Be2ZnPo3 (Fdd2), temperature: 300 | r²SCAN | κph ∥ c (300 K, BTE, r2SCAN) 11.38 W/m·K
Sr3GaSb3 (Cmce) | HSE | computed minimum direct energy gap 0.56 eV | computed Eg (with SOC) 0.34 eV | computed min. direct gap (incl. SOC) 0.34 eV
KCaBr3 (Cmcm) | vdW-DF-C09 | cell volume per atom 30.8 Å³/atom
SrAu2GeSe2S2 (C2) | r2SCAN+SOC | hole-band spin splitting 33 meV | α (VB spin splitting) 0.26 eV Å | magnitude of the conduction-band spin splitting 6 meV | conduction-band spin-splitting coefficient α 0.27 eV Å
CuIn3P2S2 (P-4m2) | r2SCAN+D3(BJ)-ATM | cell volume per atom 23.2 Å³/atom
Ba2S (P42/mnm) | r2SCAN+rVV10 | avg. Bader charge (Ba) 0.77 e | avg. Bader charge (S) -1.55 e
BiCrSnO6 (P42nm) | r2SCAN+U | mean Cr spin magnetic moment including the spin polarization it induces 3 μB
Fe3As2O8 (P-1) | PBEsol+DMFT | largest screened d-shell local moment in the paramagnetic phase 3.870 μB | maximum equal-time d-shell moment 3.888 μB
Ti4C2SbAs (P-6m2) | r²SCAN | unscreened intraband plasma energy 3.77 eV | minimum unscreened plasma energy over polarizations 2.60 eV | position of the lowest plasmon resonance 19.86 eV | LSPR quality factor −ε′/ε″ (λ = 633 nm) 0.07 | solar absorptance αs (opaque) 44 % | fraction of daylight transmitted by a 10-nm-thick film 31 %
HfPdGa2 (Pnma) | r²SCAN | L* (CIELAB colour) 80 | color coordinate a* -3 | CIELAB b* 3 | CIELAB chroma C* 4
9R-BaSiO3, uniaxial strain ε = -1.5% along [1-100] | r²SCAN | computed lowest direct bandgap 4.689 eV
MgSe (R-3m) | vdW-DF-cx | electron effective mass 0.24 mₑ
La3InO6 (Cmc21), V_O, crystallographic site 8b, atomic coordinates (0.16, 0.01, 0.27) | r2SCAN with HSE06 band edges (remark: further charges may be stable) | emission bandwidth at room temperature for hole capture by a center of charge +1 0.54 eV
BiScTeO6 (P-31c) | HSE | computed energy band gap 3.47 eV
Y2RuPtZn (Imm2) | GGA-PBEsol | minimum optical phonon frequency ω_min at the Γ point (imaginary modes negative) 106.4 cm-1
TaNbRh6 (P4/mmm), -4.5% biaxial strain in the (001) plane | MS1 | cell volume per atom 13.6 Å³/atom
CoGa3/3C-SiC(110) Schottky contact | r²SCAN | interfacial energy σ 2.16 J/m²
Hf3MnIr2 (P4/mmm) | r²SCAN | imaginary dielectric function ε2 (interband only) at 0.5 eV 21 | imaginary dielectric function ε2 (interband only) at 0.75 eV 21 | imaginary dielectric function ε2 (interband only) at 1 eV 18 | imaginary dielectric function ε2 (interband only) at 1.25 eV 19 | imaginary dielectric function ε2 (interband only) at 1.5 eV 20 | imaginary dielectric function ε2 (interband only) at 2 eV 19
CaZn3Al4 (P4/mmm) | r²SCAN | compression modulus 72 GPa
Ba2Cu3AgO4 (C2/m) | r²SCAN (remark: without LO-TO splitting) | ω_max(Γ) 621 cm-1
YIr2In (P63/mmc) | DFT-LDA | density of states within about 0.2 eV of the Fermi energy 1.040 states/eV per atom
ZnPbHgSnS4 (Pmm2) | SevenNet-l3i5 (machine-learned potential) | formation energy -0.33 eV per atom
YCoGa3Ge (I4mm) | r²SCAN | avg. Bader vol. (Y) 15.2 Å^3 | avg. Bader vol. (Co) 14.8 Å^3 | avg. Bader vol. (Ga) 16.9 Å^3 | avg. Bader vol. (Ge) 22.6 Å^3
Y6P5S (C2/m) | r²SCAN | elastic tensor component C44 78.8 GPa | elastic tensor component C55 78.6 GPa | elastic tensor component C66 65.4 GPa | elastic tensor component C15 -18.5 GPa | elastic tensor component C25 18.7 GPa | elastic tensor component C35 0.1 GPa